Simulation summary

r²SCAN+rVV10 run on Mn₂TaSe₆ (C2/m) finished: sizes of spin moments (with spin-orbit coupling, Mn) = 3.49 μB, sizes of spin moments (with spin-orbit coupling, Ta) = 0.15 μB, net spin moment (with spin-orbit coupling) = 6.79 μB per formula unit
r²SCAN+U run on Tl₂Pu₂Br₇ (Cmmm) finished: sizes of spin moments (with spin-orbit coupling, Pu) = 5.10 μB, net spin moment (with spin-orbit coupling) = 10.73 μB per formula unit
DFT (r2SCAN) run on NaCu₂CmF₈ (I422) finished: sizes of spin moments (with spin-orbit coupling, Cu) = 0.75 μB, sizes of spin moments (with spin-orbit coupling, Cm) = 6.26 μB, net spin moment (with spin-orbit coupling) = 4.84 μB per formula unit
DFT (r2SCAN) run on RhPd12Pt3 (P4/mmm) finished: sizes of spin moments (with spin-orbit coupling, Rh) = 1.26 μB, sizes of spin moments (with spin-orbit coupling, Pt) = 0.25 μB, net spin moment (with spin-orbit coupling) = 5.61 μB per formula unit
DFT (r2SCAN) run on BiIn₂RuO₈ (Cmmm) finished: sizes of spin moments (with spin-orbit coupling, Ru) = 0.54 μB
r²SCAN+rVV10 run on SnVSe4 (C2/m) finished: sizes of spin moments (with spin-orbit coupling, V) = 1.44 μB
DFT (r2SCAN) run on Fe₅Co₆Ir (Cmmm) finished: sizes of spin moments (with spin-orbit coupling, Fe) = 3.07 μB, sizes of spin moments (with spin-orbit coupling, Co) = 1.99 μB, sizes of spin moments (with spin-orbit coupling, Ir) = 0.82 μB, net spin moment (with spin-orbit coupling) = 26.82 μB per formula unit
DFT (r2SCAN) run on AlPuO₃ (Pm3̄m) finished: sizes of spin moments (with spin-orbit coupling, Pu) = 4.48 μB
r²SCAN+U run on BiCrTiO6 (P42nm) finished: sizes of spin moments (with spin-orbit coupling, Cr) = 2.38 μB
DFT (r2SCAN) run on Na₂HgPuO₆ (Pnnm) finished: sizes of spin moments (with spin-orbit coupling, Pu) = 0.97 μB, net spin moment (with spin-orbit coupling) = 1.69 μB per formula unit
DFT (r2SCAN) run on Mg3Ni2Ir3B (P-62m) finished: sizes of spin moments (with spin-orbit coupling, Ni) = 0.53 μB, net spin moment (with spin-orbit coupling) = 1.35 μB per formula unit
DFT (r2SCAN) run on SrCaIrO₆ (P3̄1c) finished: sizes of spin moments (with spin-orbit coupling, Ir) = 0.33 μB, net spin moment (with spin-orbit coupling) = 0.89 μB per formula unit
DFT (r2SCAN) run on WCoPt₆ (C2/m) finished: sizes of spin moments (with spin-orbit coupling, Co) = 2.25 μB, net spin moment (with spin-orbit coupling) = 2.40 μB per formula unit
DFT (r2SCAN) run on Sc₃MgHf (P2₁/m) finished: sizes of spin moments (with spin-orbit coupling, Hf) = 0.23 μB
DFT (r2SCAN) run on Pd₉Cu₂Te (P4/mmm) finished: sizes of spin moments (with spin-orbit coupling, Pd) = 0.06 μB, net spin moment (with spin-orbit coupling) = 0.55 μB per formula unit
r²SCAN+U run on Ba₄Bi₃NiO₁₂ (Im3̄m) finished: sizes of spin moments (with spin-orbit coupling, Ni) = 1.68 μB